Simulation summary

tetragonal Tl3Mg2F7 (I4/mmm, No. 139); r²SCAN; magnetic moment per formula unit: 0.00 μB
orthorhombic CsRbWO4 (Pnma, No. 62); HSEsol; magnetic moment per formula unit: 0.00 μB
monoclinic BaYCuSe3 (P21/m, No. 11); HSEsol; magnetic moment per formula unit: 0.00 μB
monoclinic Ca5MnO6 (C2/m, No. 12); HSE; magnetic moment per formula unit: 0.00 μB
monoclinic NaAsSeS (Cc, No. 9); r²SCAN+rVV10; magnetic moment per formula unit: 0.00 μB
monoclinic V2W4O17 (C2/m, No. 12); r²SCAN; magnetic moment per formula unit: 0.00 μB
tetragonal VBPO (P4/nmm, No. 129); MS2 (remark: another spin order may be lower); magnetic moment per formula unit: 2.53 μB
monoclinic Cu2CdSiTeS3 (Cm, No. 8); r²SCAN; magnetic moment per formula unit: 0.00 μB
orthorhombic K4PdP2Br2 (Cmcm, No. 63); r²SCAN+rVV10; magnetic moment per formula unit: 0.00 μB
tetragonal Ba2Sm2ZnNiMnFeO10 (P-4m2, No. 115); r²SCANh (remark: 4f moments left out); magnetic moment per formula unit: 0.00 μB
tetragonal Ca4SiO2 (P4/nmm, No. 129); r²SCAN; magnetic moment per formula unit: 0.00 μB
Y2TiAl (P3); r²SCAN (remark: the magnetic order is undecided); magnetic moment per formula unit: 0.50 μB
tetragonal Co2Al3 (I4/mmm, No. 139); r²SCAN (remark: the magnetic order is undecided); magnetic moment per formula unit: 0.00 μB
orthorhombic MnFeCo2Ni4 (Pmm2, No. 25); optPBE-vdW (remark: another spin order may be lower); magnetic moment per formula unit: 11.32 μB
tetragonal Ti5Re3Cd2 (P4mm, No. 99); r²SCAN+rVV10 (remark: the magnetic order is undecided); magnetic moment per formula unit: 1.38 μB
hexagonal NaRhO2 (P63/mmc, No. 194); r²SCAN; magnetic moment per formula unit: 0.00 μB
cubic LiIr2Ga (Fm-3m, No. 225); GGA-PBEsol; magnetic moment per formula unit: 0.00 μB
Heusler Ni2MnSn (Fm-3m, No. 225); revPBE; magnetic moment per formula unit: 4.18 μB
rhombohedral LuZnAl (R-3m, No. 166); r²SCAN; magnetic moment per formula unit: 0.00 μB
CsVMnAs2 (Cccm); r²SCAN+rVV10; magnetic moment per formula unit: 0.00 μB
tetragonal CeTiGe (I4/mmm, No. 139); HISS; magnetic moment per formula unit: 3.05 μB
orthorhombic gallium(II) sulfide (Pnnm, No. 58); r²SCAN; magnetic moment per formula unit: 0.00 μB
tetragonal thorium oxysulfide (P4/nmm, No. 129); HSE; magnetic moment per formula unit: 0.00 μB
cubic calcium carbide (Pa-3, No. 205); r²SCAN; magnetic moment per formula unit: 0.00 μB